Simulation summary

compound & symmetry & system & method & coefficient of the T-linear term in the electronic heat capacity [mJ/(mol K²)] \\
\hline
tetragonal HfCo$_{2}$P$_{2}$ & I4/mmm, No. 139 & - & PBEsol+DMFT & 16.080 \\
Zr2TiN & P63/mmc & - & PBEsol+DMFT & 9.348 \\
rhombohedral NbWCo$_{9}$Cu & R3m, No. 160 & - & PBEsol+DMFT & 111.97 \\
NbCrP & P-62m & (10-10) surface, 22.1 Å film & PBEsol+DMFT & 10.905 \\
Ba3NiRu2Ir3As6 & F222 & - & PBEsol+DMFT & 22.41 \\
monoclinic ZrMoSe$_{2}$Te$_{2}$ & P2/m, No. 10 & - & PBEsol+DMFT & 15.012 \\
monoclinic CuAsSe$_{4}$ & C2/m, No. 12 & - & PBEsol+DMFT & 6.972 \\
orthorhombic Ta$_{3}$W$_{4}$Ti & Pmm2, No. 25 & - & PBEsol+DMFT & 17.528 \\
orthorhombic V$_{2}$RhPt & Cmmm, No. 65 & - & PBEsol+DMFT & 12.008 \\
tetragonal Ir$_{3}$Rh & P4/mmm, No. 123 & - & PBEsol+DMFT & 9.744 \\
orthorhombic PtPdNiAl & Pmmm, No. 47 & - & PBEsol+DMFT & 19.144 \\
Sc3TiGa2Co6 & Immm & - & PBEsol+DMFT & 25.88 \\